Simulation summary

Compound & Space group & System & Functional & Remark & Result \\
\hline
Sr3Ga2Sb4 & C2/c & - & r2SCAN+rVV10 & - & elastic constant C44 18.7 GPa; elastic constant C55 19.6 GPa; elastic constant C66 22.4 GPa; elastic constant C15 -1.7 GPa; elastic constant C25 2.0 GPa; elastic constant C35 -8.1 GPa \\
R-3m BaSiF6(11-20) on Fm-3m PbF2(111) & - & - & r2SCAN+rVV10 with HSE06 band edges & - & E_v(BaSiF6) - E_v(PbF2) -2.62 eV \\
stannite Cu2ZnGeSe4 & I-42m & - & DFT-r2SCAN & - & principal component of the electric field gradient at the selenium site 28.5 ×10²¹ V/m²; electric field gradient asymmetry η at the selenium nucleus 0.39 \\
CuAsSe & Pbcn & vacancy on the copper sublattice & a hydrogen-like model (on r2SCAN's band mass) & a hydrogen-like estimate & HSE06 defect acceptor level above the VBM 0.02 eV; HSE06 trap depth of the deepest defect level, relative to the nearest band edge 0.02 eV \\
CuFeF6 & R-3 & - & r2SCAN+U & - & Cu–F nearest-neighbor distance 1.89 Å; Fe–F nearest-neighbor distance 1.92 Å \\
RhSn in contact with Ge (111) & - & - & DFT-r2SCAN & - & interface energy per unit area 0.30 J m-2 \\
In3GaO6 & Ia-3 & electrons & HSE06 + spin-orbit coupling & - & thermopower at 600 K for a doping level of 1e+18 cm⁻³ -394 μV K⁻¹; thermopower at 600 K for a doping level of 1e+19 cm⁻³ -205 μV K⁻¹; thermopower at 600 K for a doping level of 1e+20 cm⁻³ -66 μV K⁻¹ \\
BaRh2Sn2 & Fddd & - & DFT-HSE06 & - & calculated E_g 0.00 eV \\
BaS2 & I4/mcm & - & DFT-HSE06 & - & calculated E_g^dir 2.598 eV \\
Cu2FeAlO4 & P-31m & - & rigid-ion Morse (force field) & - & maximum phonon frequency at Γ (simulation cell) 954.5 1/cm; ΔE vs. P-3m1 order -13.08 meV atom⁻¹ \\
tetragonal MgH2 (110)/tetragonal BaSe3 (100) heterojunction & - & - & r2SCAN+rVV10 with HSE06 band edges & - & E_v(MgH2) - E_v(BaSe3) -1.59 eV; E_c(MgH2) - E_c(BaSe3) 1.43 eV \\
(H3O)2SiF6·2H2O & P2_1/c & - & r2SCAN+rVV10 & - & elastic constant C44 2.1 GPa; elastic constant C55 5.3 GPa; elastic constant C66 8.8 GPa; elastic constant C15 -3.9 GPa; elastic constant C25 -1.8 GPa; elastic constant C35 -2.2 GPa \\